According to r2SCAN+rVV10, RbHgInF6 in P312 has a unit cell volume of 171.6 Å³ and a number of formula units Z of 1. At the r2SCAN level, Pt3 Y2 Zn1 in P6_3/mmc, #194 shows a unit cell volume (12 atoms) of 220.6 Å³ and a volume per atom of 18.38 Å³. At the HSE06+D3 level, Ag2 Cl6 Cu1 P1 in R3, #146 shows a volume of the conventional unit cell (hexagonal axes, 30 atoms) of 987.9 Å³. At the HSE06 level, C1 Ti2 V1 in P6_3/mmc, #194 shows a unit cell volume (8 atoms) of 104.9 Å³ and a volume per atom of 13.11 Å³. At the PBEsol level, Ca2 Cd1 Cu1 Ga6 in C222, #21 shows a volume of the conventional unit cell of 381.9 Å³ and a number of atoms in the cell of 20. According to SCAN, Cr5Si3 in I4/mcm has a cell volume V of 388.5 Å³ and a number of atoms in the cell of 32. At the SevenNet-l3i5 (machine-learned potential) level, Co3 Mo1 in Pm-3m, #221 shows a unit cell volume (Z = 1) of 46.45 Å³. According to PBE, Co4 Ge2 La1 Ni6 in P4/nmm, #129 has a cell volume of 338.3 Å³, a number of atoms in the cell of 26 and a volume per atom of 13.01 Å³.